Computed values

According to DFT-r2SCAN, MgNi7S16 [R-3] has a cell volume (hexagonal axes) of 1140 Å³ and a number of formula units Z of 3.
At the r2SCAN+rVV10 level, InSnI3 [R-3, #148] shows a cell volume (hexagonal axes) of 1294 Å³ and a number of atoms in the cell of 30.
According to DFT-r2SCAN, Cu2CdGeSe2Te2 [Fmm2] has a cell volume of 826.8 Å³ and a number of formula units Z of 4.
According to DFT-r2SCAN, ScNbP2 [R3m, #160] has a cell volume (hexagonal axes) of 207.2 Å³ and a number of atoms in the cell of 12.
According to HSE12s, Mg4CdSnS6 [P2/m, #10] has a cell volume of 229.7 Å³, a number of atoms in the cell of 12 and a volume per atom of 19.14 Å³.
According to DFT-r2SCAN, Cu4SnPb7 [P-43m, #215] has a cell volume of 297.2 Å³ and a number of formula units Z of 1.
At the DFT-r2SCAN level, M'-YTaO4 [P2/c] shows a cell volume (12 atoms) of 147.5 Å³.
At the AM05 level, IrNi3Cu2Al4 [P3m1, #156] shows a cell volume of 135.2 Å³, a number of formula units Z of 1 and a volume per atom of 13.52 Å³.
According to MS1, MgZnSe2 [I-42d, #122] has a cell volume of 396.4 Å³ and a number of formula units Z of 4.
At the DFT-r2SCAN level, Ba4OSeI4 [I222, #23] shows a cell volume (Z = 2) of 846.4 Å³.
At the SevenNet-0+D3(BJ) (machine-learned potential) level, Sr4Zn3F14 [P-62m] shows a cell volume (21 atoms) of 290.3 Å³.
At the r2SCAN+rVV10 level, B35 CoSn shows a cell volume of 98.76 Å³, a number of atoms in the cell of 6 and a volume per atom of 16.46 Å³.
According to DFT-PBEsol, KAgNa2Ti2O6 [C2, #5] has a cell volume (24 atoms) of 330.7 Å³.
At the r2SCAN+rVV10 level, Mo3SeS3 [R-3, #148] shows a cell volume (hexagonal axes, 42 atoms) of 803.5 Å³.
According to PBE+D3(BJ), SbNbS4 [P3m1] has a cell volume of 124.3 Å³, a number of atoms in the cell of 6 and a volume per atom of 20.72 Å³.
At the CHGNet 0.3.0+D3(BJ) (machine-learned potential) level, Cd4ZnTe5 [Imm2, #44] shows a cell volume of 664.6 Å³ and a number of formula units Z of 2.
At the DFT-PBEsol level, SrRuPb2O6 [P21/c, #14] shows a cell volume (Z = 2) of 287.4 Å³.
At the Stillinger-Weber (force field) level, wurtzite zinc sulfide [P63mc, #186] shows a cell volume of 79.00 Å³ and a number of formula units Z of 2.
According to DFT-r2SCAN, NaCl-type cerium monosulfide has a cell volume of 195.9 Å³ and a number of formula units Z of 4.
At the optB88-vdW level, tin disulfide [Pa-3, #205] shows a cell volume of 268.4 Å³ and a number of atoms in the cell of 12.
At the DFT-r2SCAN level, SrCuAs2 [P4/nmm, #129] shows a cell volume of 173.4 Å³ and a number of formula units Z of 2.
At the r2SCAN+rVV10 level, Tl3TaS4 [I-43m, #217] shows a cell volume (Z = 2) of 448.2 Å³.
At the PET-OMat-S (machine-learned potential) level, ScAlSi [P-6m2, #187] shows a cell volume of 53.30 Å³ and a number of atoms in the cell of 3.
According to r2SCAN+rVV10, Ti2Ni3Bi3 [P-31m, #162] has a cell volume of 308.3 Å³ and a number of atoms in the cell of 16.